HfAuZn3 in Pnma by r²SCAN => hafnium 5d occupation number per atom 3.5, mean energy of the filled hafnium 5d states measured from the Fermi level -1.97 eV, gold 5d occupation number per atom 9.7, mean energy of the filled gold 5d states measured from the Fermi level -5.26 eV, zinc 3d occupation number per atom 10, mean energy of the filled zinc 3d states measured from the Fermi level -7.55 eV
copper manganese telluride (Cu2MnTe3) in P21/m, #11 by r²SCAN+rVV10 => copper 3d occupation number per atom 9.7, mean energy of the filled copper 3d states measured from the Fermi level -3.01 eV, manganese 3d occupation number per atom 5.5, mean energy of the filled manganese 3d states measured from the Fermi level -3.18 eV, tellurium 5s occupation number per atom 1.9, mean energy of the filled tellurium 5s states measured from the Fermi level -11.35 eV
rubidium potassium cadmium hydride (Rb2KCdH5) in I4/mcm, #140 by r²SCAN => hydrogen 1s occupation number per atom 1.6, barycentre of the filled part of the H 1s band referenced to the valence band edge Ev -1.48 eV
intermetallic Y4Ni3Bi8 in P-4m2, #115 by r²SCAN+rVV10 => yttrium 4d occupation number per atom 2.1, mean energy of the filled yttrium 4d states measured from the Fermi level -2.40 eV, nickel 3d occupation number per atom 9.0, mean energy of the filled nickel 3d states measured from the Fermi level -1.71 eV, bismuth 6s occupation number per atom 1.7, mean energy of the filled bismuth 6s states measured from the Fermi level -11.14 eV